Simulation summary

- NiTe₂O₅ [Pnma, no. 62]: HSE06 computed band gap 3.86 eV
- cobalt distannide [I4/mcm, no. 140]: r2SCAN compliances at 0 K (S11 + S12) 4.34 1/TPa, compliances at 0 K (S13) -1.22 1/TPa, compliances at 0 K (S33) 6.24 1/TPa
- ScVO₃ [R3̄, no. 148]: r²SCAN+U and HSE06 highest polar longitudinal frequency 729 cm-1
- Mg(101̄0)/RbI(100): r²SCAN+rVV10 shortest distance across 3.06 Å, interface dipole 1.20 eV
- Tl₃SeO₄F [I4/mcm, no. 140]: LAK (remark: doubtful: it includes the strain energy of another functional's geometry) formation energy -1.28 eV per atom
- GdScS₃ [Pnma, no. 62], for T = 300 K: r2SCAN frequency below which heat is carried (50%) 46 cm-1, frequency below which heat is carried (90%) 224 cm-1
- LiReO2F4 [P-421m]: r²SCAN with spin–orbit coupling valence spin splitting 0.00 meV, conduction spin splitting 45 meV
- Ta3Cd2 [I4/mmm]: r2SCAN density of states within about 0.2 eV of the Fermi level 0.464 states/eV per atom
- Sr₀.₅₀₉Pb₀.₄₉₁S [Fm3̄m, no. 225], configurationally random alloy: r²SCAN+rVV10 mean nearest neighbour distances (Pb–S) 3.00 Å, mean nearest neighbour distances (Sr–S) 2.99 Å
- RbAgPuTe2S [P21/m]: r²SCAN+rVV10 formation energy -1.17 eV per atom
- Ni₂Cd₃Si [Fd3̄m, no. 227], elements: metals: r2SCAN energy of the cheapest swap of two unlike atoms 1.48 eV
- LaH₂I [R3̄m, no. 166], freestanding sheet, 1L: HSE06+D3 surface ionization energy 6.50 eV